DFT results

r²SCAN run on AlAs₄CuGeSi (space group I-4, No. 82) finished: net moment = 0.00 μB per atom
MN15-L run on AuCr₂Ni (space group P4/mmm, No. 123), +2.4% uniaxial strain along [110] finished: net moment = 0.01 μB per atom
HSE06 run on Fe₂InSi (space group P4/mmm, No. 123) (remark: doubtful: the cell isn't fully relaxed) finished: net moment = 1.23 μB per atom
PBEsol+U run on MnO₆Ta₂ (space group C2/m, No. 12) finished: net moment = 0.56 μB per atom
r²SCAN run on Hf4ZrTi3 (space group Pmm2) finished: net moment = 0.08 μB per atom
r²SCAN+U run on Na2PbCuF6 (space group P21/c) finished: net moment = 0.00 μB per atom
r²SCAN run on Cu₂DySi₂ (space group P-3m1, No. 164) (remark: 4f moments left out) finished: net moment = 0.00 μB per atom
r²SCAN run on GdB (space group Cmcm) finished: net moment = 0.00 μB per atom
r²SCAN+rVV10 run on Rb2Ag3Cl8 (space group P4/mmm) finished: net moment = 0.00 μB per atom
HSEsol run on Ge₂Ir₂U (space group I4/mmm, No. 139), +2% biaxial strain in the (001) plane (remark: not the ground state) finished: net moment = 0.43 μB per atom
r²SCAN run on CoLaSi₃ (space group Cmmm, No. 65) finished: net moment = 0.00 μB per atom
r²SCAN run on PdSnTi₂ (space group P4/mmm, No. 123) finished: net moment = 0.56 μB per atom